Calculated properties

Calculations on Fe6InLa12 (space group Im-3, cubic) with DFT (r2SCAN) yield a total magnetic moment per formula unit of 0.00 μB.
Calculations on BaPbF6 (barium hexafluoroplumbate) (space group R-3m, rhombohedral) with r2SCAN0 yield a magnetic moment per formula unit of 0.00 μB.
Calculations on Co3Mn5Pt2 (space group P4/mmm, tetragonal) with DFT (PBE) (remark: another spin order may be lower) yield a M_tot of 20.18 μB per formula unit.
Calculations on As2Sb4Se3 (space group P-3m1, trigonal) with r2SCAN+rVV10 yield a total spin moment per formula unit of 0.00 μB.
Calculations on KCN (potassium cyanide) (space group Imm2, orthorhombic) with r2SCAN+rVV10 yield a net magnetic moment of 0.00 μB per formula unit.
With r2SCAN+rVV10, we obtain for Ag2InSc (space group Fm-3m, cubic) a net magnetic moment of 0.00 μB/formula unit.
Calculations on L10 CoPt (space group P4/mmm, tetragonal) with DFT (r2SCAN) yield a total magnetic moment per formula unit of 2.42 μB.
Calculations on BaO6Ru2Sr (space group Amm2, orthorhombic) with PW91 (remark: doubtful) yield a total magnetic moment per formula unit of 0.41 μB.